Simulation summary

AgHg₂InS₄ [I4̄2m], +3% uniaxial strain along [001]
functional: DFT-r2SCAN
strain energy per atom: 1.718 meV/atom
σ_uniaxial (tensile > 0): 0.751 GPa

SiO₂ [Pna2₁]
functional: DFT-r2SCAN
energy above hull (E_hull): 6 meV/atom
cohesive energy (E_coh): 6.46 eV per atom
density: 2.27 g cm⁻³
experiment: SiO2 (amorphous, fused quartz fiber): density 2.2 g/cm³; SiO2 (quartz, P3121): cohesive energy 434 kcal/mol, or 6.27 eV per atom